Simulation summary

Hf<sub>3</sub>AlN(001)/Pb<sub>2</sub>ZrTiO<sub>6</sub>(100) [perovskite (110)] was studied in r2SCAN+rVV10 (remark: this method failed a lab check: work of separation), where its work of separation equals 3.01 J/m². ScNi<sub>2</sub>(111)/BeO(11-20) was studied in r2SCAN+rVV10 (remark: this method failed a lab check: work of separation), where its work of separation equals 1.14 J/m². Within r2SCAN+rVV10, CuAl(001)/TiAlN<sub>2</sub>(001) [rock salt (100)], coincidence cell 2 is found to have a work of separation of 2.16 J/m², a shortest distance across of 1.97 Å and a contact potential of 2.83 eV. TiAl(101)/AlF<sub>3</sub>(10-11) was studied in r2SCAN+rVV10 (remark: this method failed a lab check: work of separation), where its work of separation equals 1.23 J/m². Within r2SCAN+rVV10, MgAl<sub>2</sub>O<sub>4</sub>(111)/Ta<sub>2</sub>O<sub>5</sub>(100) is found to have a work of separation of 2.62 J/m², a shortest distance across of 1.96 Å and an interface dipole of -3.66 eV. Within r2SCAN+rVV10, InBi(001)/Mo<sub>3</sub>Te<sub>4</sub>(01-12) is found to have a work of separation of 0.48 J/m², a shortest distance across of 2.90 Å and a contact potential of -0.67 eV. P-3m1 Hf2N2S(01-11) on R3m CsGeI3(11-20) was studied in r2SCAN+rVV10, where its work of separation equals 0.257 J/m², its shortest distance across equals 3.08 Å and its interface dipole equals 0.529 eV. AlInN<sub>2</sub>(110) [wurtzite (10-10)]/SrZn<sub>2</sub>As<sub>2</sub>(10-11) was studied in r2SCAN+rVV10, where its work of separation equals 1.37 J/m², its shortest distance across equals 1.95 Å and its interface dipole equals 0.32 eV. cubic CdS(110)/Dy<sub>2</sub>O<sub>3</sub>(110) was studied in r2SCAN+rVV10, where its work of separation equals 0.761 J/m², its shortest distance across equals 2.17 Å and its interface dipole equals 1.63 eV. HfSiO<sub>4</sub>(101)/RbHgF<sub>3</sub>(110) was studied in r2SCAN+rVV10, where its work of separation equals 1.40 J/m², its shortest distance across equals 2.01 Å and its interface dipole equals -0.07 eV. C-type Pr<sub>2</sub>O<sub>3</sub>(110)/tetragonal BaTiO<sub>3</sub>(110) was studied in r2SCAN+rVV10, where its work of separation equals 1.74 J/m², its shortest distance across equals 1.91 Å and its interface dipole equals -1.70 eV. MgO<sub>2</sub>H<sub>2</sub>(0001)/SiC(111)B (F-43m) was studied in r2SCAN+rVV10, where its work of separation equals 1.17 J/m², its shortest distance across equals 1.77 Å and its interface dipole equals -4.50 eV. Within r2SCAN+rVV10, WS<sub>2</sub>(0001)/SrMg<sub>2</sub>Bi<sub>2</sub>(0001) is found to have a work of separation of 0.386 J/m², a shortest distance across of 2.79 Å and an interface dipole of 0.261 eV. ScGe(001)/RbI(100) was studied in r2SCAN+rVV10 (remark: this method failed a lab check: work of separation), where its work of separation equals 0.50 J/m². KCl(100)/BeS(110), coincidence cell 2 was studied in r2SCAN+rVV10, where its work of separation equals 0.237 J/m², its shortest distance across equals 2.06 Å and its interface dipole equals -1.19 eV. Co<sub>2</sub>Si(100)/SrZnO<sub>2</sub>(100) was studied in r2SCAN+rVV10 (remark: this method failed a lab check: work of separation), where its work of separation equals 1.71 J/m². Within r2SCAN+rVV10, Ti(0001) on rhombohedral perovskite-structured LaAlO<sub>3</sub>(11−20) (remark: the interface didn't stay intact; this method failed its lab check) is found to have a work of separation of 2.48 J/m², a work of adhesion (at most twice the metal's surface energy) of 2.48 J/m² and a contact angle of 88 degrees. Within r2SCAN+rVV10, Si<sub>2</sub>N<sub>2</sub>O(010)/TeO<sub>2</sub>(101) is found to have a work of separation of 1.70 J/m², a shortest distance across of 1.59 Å and an interface dipole of 0.07 eV. Within r2SCAN+rVV10, K<sub>2</sub>Te(111)/PbS(100) is found to have a work of separation of 0.35 J/m², a shortest distance across of 3.12 Å and an interface dipole of -1.26 eV. Ag(111)/SnSe<sub>2</sub>(0001) was studied in r2SCAN+rVV10 (remark: this method failed a lab check: work of separation), where its work of separation equals 1.02 J/m². Within r2SCAN+rVV10, P-421c Pd4Se(001) on Pm-3n W(100) is found to have a work of separation of 5.34 J/m², a shortest distance across of 2.54 Å and a contact potential of -0.376 eV. BiO<sub>2</sub>(111)/Si(111) was studied in r2SCAN+rVV10, where its work of separation equals 4.97 J/m² and its shortest distance across equals 1.64 Å. Within r2SCAN+rVV10, ZnSe(110)/CuInS<sub>2</sub>(101), coincidence cell 2 is found to have a work of separation of 0.357 J/m², a shortest distance across of 2.34 Å and an interface dipole of -0.0251 eV. CaTi<sub>2</sub>O<sub>4</sub>(001)/cubic GaN(100) was studied in r2SCAN+rVV10 (remark: this method failed a lab check: work of separation), where its work of separation equals 3.85 J/m².